## IrCo4 (No. 166)
HSE06 results
unit cell volume (hexagonal axes, 15 atoms): 187.2 Å³

## CaRh2GaGe (No. 107)
PBEsol results
cell volume: 176.6 Å³
number of formula units Z: 2
volume per atom: 17.66 Å³

## Ba2RuTaO6 (No. 225)
r2SCAN results
cell volume V: 533.2 Å³
number of atoms in the cell: 40

## SrCdF4 (No. 36)
SevenNet-l3i5 (machine-learned potential) results
unit-cell volume (24 atoms): 403.8 Å³